We ran PBEsol+SOC on LaMn2Si2 (I4/mmm) (remark: other calculations of this phase find no net moment) and found that its net magnetic moment per f.u. is 3.37 μ_B. When WTeO5 (P4) is calculated with DFT (r2SCAN), the magnetic moment per formula unit is 0.00 μB. When CuBeAlO3 (P3m1, #156) is calculated with DFT (r2SCAN), the net moment is 0.00 μB/formula unit. When plutonium disilicide (P6/mmm, #191) is calculated with DFT-PBEsol (remark: not the ground state), the magnetic moment is 5.40 μB/formula unit. When Ba3Sn5 (Cmcm, #63) is calculated with DFT-PBEsol, the net moment is 0.00 μB/formula unit. When HfVSe4 (Pc) is calculated with LAK (remark: another spin order may be lower), the net moment is 1.00 μB/formula unit. We ran DFT-PBEsol on Fe2Pt2PdNi3 (Pmm2) (remark: another spin order may be lower) and found that its magnetic moment is 9.30 μB per formula unit. When Cd6As (P4/mmm, #123) is calculated with r²SCAN+rVV10, the total spin moment is 0.00 μB/formula unit. When LuAuTe2 (P-421m, #113) is calculated with r²SCAN+rVV10, the magnetic moment per formula unit is 0.00 μB. When uranium tetraboride (P4/mbm, #127) is calculated with hybrid DFT (HSE06), the net moment is 2.33 μB/formula unit. When Ni3PdSb3 (R-3m, #166) is calculated with r²SCAN+rVV10 (remark: the magnetic order is undecided), the net moment is 0.31 μB/formula unit. We ran r²SCAN+rVV10 on CaMgSbBr (P63mc, #186) and found that its net moment per formula unit is 0.00 μB. When alpha-tin(II) selenide is calculated with optB86b-vdW, the net magnetic moment per f.u. is 0.00 μ_B. We ran DFT (r2SCAN) on Mn4OsPd3 (I4mm, #107) and found that its net magnetic moment is 0.00 μB/formula unit. When AcCrGeO6 (P-31c) is calculated with r²SCAN+U, the total magnetic moment is 1.00 μB/formula unit. When MoTaSeTe3 (P3m1) is calculated with r²SCAN+rVV10 (remark: another spin order may be lower), the total magnetic moment is 0.82 μB/formula unit. We ran DFT (r2SCAN) on trirutile Ta2VO6 (remark: not the ground state) and found that its total spin moment is 3.00 μB per formula unit. We ran DFT-PBE on LaCrN2 (P4/nmm) and found that its magnetic moment per formula unit is 0.00 μB. We ran r²SCAN+rVV10 on KNpI6 (C2/m, #12) and found that its net magnetic moment is 0.00 μB/formula unit. We ran r²SCAN+rVV10 on Bi2Cu2Se5 (R-3m, #166) and found that its total spin moment per formula unit is 0.00 μB. When Bi2CrV2WO14 (P-1) is calculated with r²SCAN+rVV10, the magnetic moment per formula unit is 0.00 μB. When GeB4O7 (P1, #1) is calculated with DFT (r2SCAN), the magnetic moment is 0.00 μB/formula unit. When ZnTaN2 (Pmmn, #59) is calculated with DFT (r2SCAN), the magnetic moment is 0.00 μB/formula unit. We ran r²SCAN+rVV10 on Mg3CrN4 (P-43m, #215) and found that its net magnetic moment is 0.00 μB per formula unit.